First-principles data

compound, symmetry, system, theory, theoretical energy band gap [eV]
Mo2W2Ta(10-11) slab, No. 166, 11.2 Å thick, HISS, 0.00